Task: estimate the GGA-PBEsol result for K3Ag3As2 (R-3m, no. 166) (remark: doubtful).
Answer: mean high-frequency relative permittivity 8.637 and long-wavelength index of refraction (isotropic average) 2.939